[rSCAN] Mg₃ZnO₄ (space group R-3m, No. 166): volume of the unit cell (hexagonal axes) = 223.5 Å³, number of atoms in the cell = 24
[SevenNet-0 (machine-learned potential)] CoSn4 (space group P4/nbm): volume of the unit cell = 232.4 Å³, number of atoms in the cell = 10
[PET-MAD-S 1.6 (machine-learned potential)] Cd2HgS2Se (space group Imm2): volume of the unit cell = 321.2 Å³, number of atoms in the cell = 12, volume per atom = 26.77 Å³
[r2SCAN] Gd2Co7B3 (space group P6/mmm): volume of the unit cell = 279.1 Å³, number of formula units Z = 2
[r2SCAN] Li₂PdH₂ (space group I4/mmm, No. 139): volume of the unit cell (10 atoms) = 97.90 Å³, volume per atom = 9.790 Å³
[LDA] Rb₃Ta₂AsS₁₁ (space group Cc, No. 9): volume of the unit cell = 1627 Å³, number of atoms in the cell = 68
[r2SCAN] Ba₂WO₅ (space group I4mm, No. 107): volume of the unit cell = 297.9 Å³, number of formula units Z = 2
[r2SCAN] K₃In₃OsO₈ (space group R-3m, No. 166): volume of the unit cell (hexagonal axes, Z = 3) = 679.9 Å³, volume per atom = 15.11 Å³
[PBE+U] KNiCrF₆ (space group Imma, No. 74): volume of the unit cell = 553.7 Å³, number of atoms in the cell = 36
[r2SCAN] cobalt digermanide (CoGe₂) (space group I4/mcm, No. 140): volume of the unit cell = 164.4 Å³, number of formula units Z = 4
[r2SCAN] YNi₃Be₂ (space group P6/mmm, No. 191): volume of the unit cell = 73.02 Å³, number of atoms in the cell = 6, volume per atom = 12.17 Å³
[r²SCAN+rVV10] RuTcI₄Cl₂ (space group C2/m, No. 12): volume of the unit cell = 997.4 Å³, number of formula units Z = 4, volume per atom = 31.17 Å³
[PBE+D4] Ga2AlP3 (space group P3m1): volume of the unit cell = 120.7 Å³, number of formula units Z = 1, volume per atom = 20.11 Å³
[PBEsol] Mn₃FeB₄ (space group Pc, No. 7): volume of the unit cell = 128.1 Å³, number of formula units Z = 2
[optB88-vdW] InPd₆Te (space group P4/mmm, No. 123): volume of the unit cell = 136.7 Å³, number of formula units Z = 1
[r²SCAN+rVV10] CsBaGaSnTe₄ (space group P2₁/c, No. 14): volume of the unit cell = 1253 Å³, number of atoms in the cell = 32